Calculated properties

hexagonal Cs3As in P63cm, No. 185; HSE06 hybrid DFT; calculated band gap 0.7 eV
CaMg3Te4 in P4/mmm, start: r²SCAN; G₀W₀@r²SCAN; minimum direct band gap Eg (G0W0 on r2SCAN) 2.06 eV; Eg,dir − Eg (G0W0 on r2SCAN) 0.46 eV